First-principles data

[PET-MAD-S 1.6 (machine-learned potential)] Al2InB2As5 [Cm]: cell volume = 395.1 Å³, number of formula units Z = 2, volume per atom = 19.76 Å³
[BEEF-vdW] HfZrRh2As2 [P-4m2]: volume of the conventional unit cell = 114.0 Å³, number of formula units Z = 1, volume per atom = 18.99 Å³
[r²SCAN] PdPt5NiSn [Pmmm]: cell volume V = 122.0 Å³, number of atoms in the cell = 8, volume per atom = 15.25 Å³
[GGA-PBEsol] TiPd2NiGe2 [P-4m2]: volume of the unit cell = 88.91 Å³, number of formula units Z = 1, volume per atom = 14.82 Å³
[MACE-MPA-0+D3(BJ) (machine-learned potential)] Mg4Zn3O7 [R-3m]: cell volume (hexagonal axes) = 403.9 Å³, number of atoms in the cell = 42, volume per atom = 9.616 Å³
[GGA-PBEsol] ZrSF2 [P4/mmm]: unit cell volume = 84.06 Å³, number of atoms in the cell = 4
[GGA-PBEsol] Cu3Au-type PtCu3: unit cell volume (Z = 1) = 49.31 Å³
[Stillinger-Weber (force field)] Zn3S2Se [I-4m2]: unit cell volume = 250.8 Å³, number of atoms in the cell = 12, volume per atom = 20.90 Å³
[GGA-PBEsol] CsCl-type CsI: unit cell volume = 91.32 Å³, number of formula units Z = 1
[r²SCAN] BeP2 [I41/amd]: cell volume (Z = 4) = 188.0 Å³
[r²SCAN] CaVSeO6 [P-31c]: unit cell volume (Z = 2) = 212.8 Å³
[BEEF-vdW] Ir3PdCu2 [P4mm]: volume of the conventional unit cell (6 atoms) = 84.43 Å³, volume per atom = 14.07 Å³